Calculated properties

Task: estimate the PBE0 result for Li(H₂SeO₃)(HSeO₃) (lithium trihydrogen selenite) [Pc].
Answer: calculated E_gap 6.77 eV
Experiment gives it an optical gap of 4.9 eV (single crystal, 298 K, approximate value, optical absorption edge).

Task: estimate the an optimally tuned hybrid with spin-orbit coupling result for Ba4TiO6 [R-3c].
Answer: calculated E_gap 4.66 eV

Q: What does HSE06 give for Cd5HgSTe5 [Pmm2]?
A: The calculated E_gap is 1.10 eV.

Q: What does HSE06 give for a statistically disordered mixed crystal of AgInₓGa₁₋ₓSe₂ (x = 0.25) [I-42d]?
A: The calculated E_gap is 1.29 eV.